First-principles data

Compound & Symmetry & expt. & Functional & Calculated band gap [eV] \\
\hline
AlSb & Pbam, no. 55 & AlSb (zincblende, F-43m): band gap = 1.6 eV (0 K) & r²SCAN+rVV10 & 1.27 \\